Computed values

Q: What does PBEsol give for Ca3SnO5 (I4/mcm)?
A: The unit-cell volume is 494.5 Å³ and the number of formula units Z is 4.

Q: What does HSE06 give for Li8O8PbSn (Amm2)?
A: The unit-cell volume (36 atoms) is 384.1 Å³.

Q: What does r2SCAN give for BLaNiPt3 (P6/mmm)?
A: The unit-cell volume is 190.0 Å³, the number of formula units Z is 2 and the volume per atom is 15.83 Å³.

Task: estimate the PET-MAD-S 1.6 (machine-learned potential) result for Al2GaNP2 (Cm).
Answer: unit-cell volume 198.6 Å³ and number of formula units Z 2

Task: estimate the PET-OMat-S (machine-learned potential) result for FeGaPt2 (P4/mmm).
Answer: unit-cell volume 58.13 Å³ and number of formula units Z 1

Task: estimate the PBEsol result for CdSe3Zn2 (P6_3mc).
Answer: unit-cell volume 290.3 Å³, number of atoms in the cell 12 and volume per atom 24.19 Å³

Task: estimate the r2SCAN result for S5Sc4SiY2 (Cmmm).
Answer: unit-cell volume (24 atoms) 469.7 Å³ and volume per atom 19.57 Å³

Q: What does rev-vdW-DF2 give for MoS2Te2Ti (P3m1)?
A: The unit-cell volume is 133.0 Å³ and the number of formula units Z is 1.

Q: What does PBE give for F6NaYZn (R3)?
A: The unit-cell volume (hexagonal axes) is 418.5 Å³ and the number of formula units Z is 3.

Q: What does r2SCAN+U give for Fe2HKO12Ti4 (C2/m)?
A: The unit-cell volume (Z = 4) is 923.2 Å³.

Q: What does BEEF-vdW give for B1 yttrium(III) phosphide?
A: The unit-cell volume is 182.5 Å³ and the number of atoms in the cell is 8.

Task: estimate the r2SCAN+rVV10 result for SrAl2B2O7 (R32).
Answer: unit-cell volume (hexagonal axes, Z = 3) 499.6 Å³

Q: What does r2SCAN give for YCoFeGe2 (I-4m2)?
A: The unit-cell volume (Z = 2) is 156.4 Å³.

Q: What does HSE06 give for CaN2Zr (I4_1/amd)?
A: The unit-cell volume is 208.9 Å³ and the number of formula units Z is 4.

Task: estimate the HSE06 result for GeSn4Te5 (I4).
Answer: unit-cell volume (20 atoms) 628.3 Å³

Q: What does r2SCAN give for In2RhSc3 (Cmmm)?
A: The unit-cell volume is 491.0 Å³ and the number of formula units Z is 4.

Task: estimate the PBEsol result for MgZnSnHgTe4 (C2).
Answer: unit-cell volume 558.0 Å³ and number of atoms in the cell 16

Task: estimate the PBE result for Bi2Mo2O9 (P21/c).
Answer: unit-cell volume (Z = 8) 1613 Å³ and volume per atom 15.51 Å³

Q: What does rev-vdW-DF2 give for GaLaPtSi (Cmcm)?
A: The unit-cell volume is 331.3 Å³ and the number of atoms in the cell is 16.

Q: What does r2SCAN give for N2VW (Pmm2)?
A: The unit-cell volume (4 atoms) is 37.74 Å³.

Task: estimate the r2SCAN result for Ba2O5Sb2 (P2_1/c).
Answer: unit-cell volume 324.5 Å³ and number of formula units Z 2

Task: estimate the r2SCAN result for brookite (titanium(IV) oxide).
Answer: unit-cell volume 257.3 Å³, number of formula units Z 8 and volume per atom 10.72 Å³

Task: estimate the r2SCAN result for Ga2GeMnSr (P4/nmm).
Answer: unit-cell volume 206.6 Å³ and number of atoms in the cell 10

Q: What does PBEsol give for Ag2CuZn (P4mm)?
A: The unit-cell volume (4 atoms) is 58.12 Å³.

Q: What does MACE-MPA-0 (machine-learned potential) give for AlCu3In4Ni2 (Cm)?
A: The unit-cell volume is 328.1 Å³ and the number of formula units Z is 2.

Q: What does PBEsol+D3 give for CsKSb2Zn2 (P-3m1)?
A: The unit-cell volume is 193.0 Å³ and the number of formula units Z is 1.

Q: What does r2SCAN give for TlScS2 (R-3m)?
A: The unit-cell volume (hexagonal axes) is 280.0 Å³, the number of atoms in the cell is 12 and the volume per atom is 23.33 Å³.

Q: What does PET-OMat-S (machine-learned potential) give for V2TaNbO8 (Immm)?
A: The unit-cell volume is 277.9 Å³, the number of formula units Z is 2 and the volume per atom is 11.58 Å³.

Task: estimate the r2SCAN result for MoWO5 (I4mm).
Answer: unit-cell volume 247.7 Å³ and number of formula units Z 2

Task: estimate the SCAN result for MnGeP2 (I-42d).
Answer: unit-cell volume (Z = 4) 326.9 Å³ and volume per atom 20.43 Å³

Task: estimate the PBEsol result for Ge7Ir7PtSi (Cm).
Answer: unit-cell volume 489.5 Å³, number of atoms in the cell 32 and volume per atom 15.30 Å³

Task: estimate the PET-OMat-S (machine-learned potential) result for CuPd2Sn (Fm-3m).
Answer: unit-cell volume 252.7 Å³ and number of atoms in the cell 16